compound & symmetry & theory & remark & result \\
\hline
calcium metavanadate & C2/m & vdW-DF2 & - & conventional cell volume (18 atoms) 270.6 Å³ \\
Al4 Ir1 Rh1 & C2/m & DFT (r2SCAN) & - & conventional cell volume (12 atoms) 167.7 Å³; volume per atom 13.97 Å³ \\
In7 La3 Pt4 & C2/m & DFT (r2SCAN) & - & volume of the unit cell (Z = 2) 648.8 Å³ \\
As2 Be2 O7 & Cmmm & r2SCAN+rVV10 & - & unit cell volume (22 atoms) 205.7 Å³ \\
Heusler Ru2MnGa & Fm-3m & r2SCANh & - & volume of the conventional unit cell 212.0 Å³; number of formula units Z 4; volume per atom 13.25 Å³ \\
As2 Ca2 P3 Pd6 & I4/mmm & DFT (r2SCAN) & - & unit-cell volume 445.4 Å³; number of formula units Z 2 \\
Hf1 Si8 Ta2 Ti4 V1 & Cmmm & AM05 & - & cell volume 467.4 Å³; number of formula units Z 2 \\
Al1 Ga2 P2 Sb1 & Cm & DFT (r2SCAN) & - & unit cell volume (Z = 2) 274.8 Å³ \\
Mg1 Ti1 & P4/nmm & rMS-RPBEl & - & volume of the conventional unit cell 79.94 Å³; number of formula units Z 2 \\
F10 Hg1 In2 Zn1 & P$\bar{1}$ & PET-MAD-S 1.6 (machine-learned potential) & - & volume of the unit cell 199.1 Å³; number of formula units Z 1; volume per atom 14.22 Å³ \\
Sc1 Se3 Tl3 & P2$_1$/m & r2SCAN+rVV10 & - & conventional cell volume 404.6 Å³; number of formula units Z 2 \\
Na2TiN2 & C2/c & DFT (r2SCAN) & - & cell volume 292.6 Å³; number of atoms in the cell 20; volume per atom 14.63 Å³ \\
Ni3 Sr2 & P$\bar{3}$m1 & WC & - & unit cell volume (Z = 1) 118.5 Å³; volume per atom 23.69 Å³ \\
Bi1 In1 Nb6 & Pm$\bar{3}$ & DFT (PBEsol) & - & conventional cell volume 148.0 Å³; number of atoms in the cell 8 \\
Sn2Cd3S2Se3 & R3m & PET-OMat-S (machine-learned potential) & - & unit cell volume (hexagonal axes) 724.9 Å³; number of formula units Z 3 \\
Fe6 Nd1 Si6 & P6/mmm & DFT (PBE) & - & unit cell volume (Z = 1) 169.4 Å³ \\
Co1 Fe3 Mn3 & Cm & DFT (PBEsol) & doubtful & volume of the conventional unit cell (14 atoms) 140.6 Å³ \\
YVSe4 & P-6m2 & PBE+D3(BJ) & - & unit cell volume 136.9 Å³; number of atoms in the cell 6; volume per atom 22.82 Å³ \\
C1 Nb1 Si1 Ta1 & R3m & DFT (PBE) & - & unit cell volume (hexagonal axes, Z = 3) 170.5 Å³ \\
Cd3 Hg1 S1 Te3 & R3m & DFT (PBEsol) & - & unit cell volume (hexagonal axes) 759.9 Å³; number of formula units Z 3 \\
Al3 In1 N4 & Cm & DFT (PBEsol) & - & unit-cell volume 186.1 Å³; number of formula units Z 2 \\
Cd4 Se1 Te4 Zn1 & I$\bar{4}$m2 & hybrid DFT (HSE06) & - & cell volume 654.1 Å³; number of formula units Z 2 \\
Y4HfAu5 & P4/mmm & DFT (r2SCAN) & - & volume of the unit cell (Z = 1) 222.8 Å³ \\
Ga1 La2 Zn1 & P4/mmm & DFT (r2SCAN) & - & cell volume (4 atoms) 106.9 Å³ \\